Simulation summary

According to the RPA on formation and cohesion (on r2SCAN's orbitals), Ruddlesden–Popper Ba3Zr2O7 has a cohesive energy by the RPA of 6.35 eV per atom.

According to the RPA on formation and cohesion (on r2SCAN's orbitals), SrNiF6 [No. 148] has a cohesive energy by the RPA of 3.77 eV per atom and a formation energy by the RPA of -2.50 eV per atom.

According to the RPA on formation and cohesion (on r2SCAN's orbitals), YCdTl [No. 186] has a cohesive energy by the RPA of 2.89 eV per atom and a formation energy by the RPA of -0.386 eV per atom.